Task: estimate the r2SCAN+rVV10 result for Rb₃ZrSe₃ (#12).
Answer: hole mass (at 12° from the normal to the ab plane) 2.7 m_e and hole mass (at 12° from a) 3.3 m_e

Task: estimate the r2SCAN+rVV10 result for Rb₂PtBr₃Cl (#38).
Answer: theoretical band gap 1.86 eV